Calculated properties

Formula; Symmetry; Theory; Result
In2GeS4; #12; r2SCAN; stiffness coefficient c46 -7.7 GPa
RbMnHfF7; Cmcm; r²SCAN+U; "electron effective mass along [001] 0.54 m₀; electron mass parallel to the b-axis 0.59 m₀; electron mass parallel to the a-axis 0.59 m₀"
Mg2PoSe; #122; r²SCAN shifted to the HSE06 gap + SOC; "long-wavelength limit of the optical refractive index n∞ 2.36; high-frequency dielectric constant 5.55; refractive index at 589 nm 2.63; long-wavelength birefringence 0.000; 589 nm birefringence 0.004; direct absorption onset at α = 1 μm⁻¹ 2.02 eV"
Ti2LaBa3O9; #164; r2SCAN; spin polarization of the current -100 %